Compound, Symmetry, System, Method, Remark, Result, expt.
Y4RuIn3 intermetallic, No. 123, -, r²SCAN, -, nearest neighbours (Y–Ru) 2.98 Å; nearest neighbours (Y–In) 3.24 Å, -
C14H4Br10, No. 2, under 3 GPa, DD-RSH-CAM, -, calculated smallest direct gap 4.571 eV, -
Li2SrUF8 (lithium strontium uranium fluoride), No. 82, -, HSE06, -, calculated band gap 3.44 eV, -
MgRu6P4 (magnesium ruthenium phosphide), No. 187, -, r²SCAN, -, volume 13.6 Å³ per atom, -
Bi3CrSe6 (bismuth chromium selenide), No. 11, -, r2SCAN+rVV10, -, electron density of states mass 1.3 m_e; effective density of conduction states at 300 K 3.6e+19 per cm³; distance to the next conduction band of its spin 0.00 eV; hole mass 1.1 m_e; hole density of states mass 1.2 m_e; effective density of valence states at 300 K 3.2e+19 per cm³, -
In4Sn5 intermetallic, No. 12, -, r²SCAN, -, "electrons per atom (filled shells, Sn 5p) 2.4; band centre from the Fermi level (filled shells, Sn 5p) -2.98 eV", -
La2Pt4InSn intermetallic, No. 164, -, r²SCAN, -, mean Bader charge (La) 1.64 e; mean Bader charge (Pt) -1.11 e; mean Bader charge (In) 0.61 e; mean Bader charge (Sn) 0.54 e, -
ordered Zn0.5Cd0.5CN2, No. 164, 3/3 superlattice, GGA-PBEsol, -, elastic Debye temperature 341.6 K, -
CaTi4O9 (calcium titanium oxide), No. 85, calculated at 300 K, r²SCAN, -, lattice thermal conductivity 5.5 W/(m K); isotopically pure lattice thermal conductivity 5.5 W/(m K); lattice thermal conductivity in 100 nm grains 4.2 W/(m K); lattice thermal diffusivity 2.2 mm²/s; isochoric heat capacity 2.50 MJ/(m³ K); heat capacity weighted anharmonic linewidth percent of frequency 1.5, -
largely disordered Zr3Ba/a-HfO2 gate stack, -, -, r²SCAN, a learned potential made the glass, work function of the parted electrode 2.679 eV; unrelaxed work of separation 3.341 J/m², -
Mo0.25Nb0.75Se2, P63/mmc, random alloy, r2SCAN+rVV10, -, mean sizes of spin moments in atomic spheres (Nb) 0.25 μB; mean sizes of spin moments in atomic spheres (Mo) 0.23 μB, -
InP (indium phosphide), No. 136, "(100) surface plane, d_slab = 17.9 Å", HSE06, -, calculated smallest direct gap 1.736 eV, "bulk InP (zincblende, F-43m): band gap 1.34 eV (300 K, direct)"
LiCrS2 (lithium chromium sulfide), No. 164, -, r2SCAN and PBEsol+U, -, static dielectric constant 14.3, -
Nb5Ru6Cu intermetallic, No. 71, -, r²SCAN, -, plasma frequency 2.66 eV; rms Fermi velocity 2.46 ×10⁵ m/s; resistivity times mean free path 20.4 ×10⁻¹⁶ Ω m²; lowest plasma frequency 2.41 eV; highest plasma frequency 3.00 eV; resistivity times mean free path along best axis 15.7 ×10⁻¹⁶ Ω m², -
Sr2ZnBiP (strontium zinc bismuth phosphide), No. 11, hydrogen in an interstitial position, r2SCAN+rVV10 with HSE06 band edges, -, transition level above valence band (+1/0) 0.00 eV; transition level below conduction band (+1/0) 0.83 eV; transition level above valence band (0/-1) 0.01 eV; transition level below conduction band (0/-1) 0.83 eV, -
CaMn2Si2C, No. 123, -, r²SCAN, -, states at the Fermi level 0.44 per eV per atom, -